compound; space group; theory; lowest Grüneisen coefficient of Brillouin-zone-centre vibrations with frequencies exceeding 50 cm⁻¹; −∂ln ω/∂ln V of the highest-frequency phonon at Γ; pressure coefficient of the highest zone-center phonon frequency [cm⁻¹ per GPa]; highest Γ-point phonon frequency without LO–TO splitting [1/cm]; pressure shift rate dν/dP of the highest-wavenumber Raman band [cm⁻¹ per GPa]; bulk modulus under hydrostatic pressure [GPa]
orthorhombic BaCuLaTe₃; Pnma; r2SCAN meta-GGA; 0.54; 0.64; 2.99; 160; 2.99; 34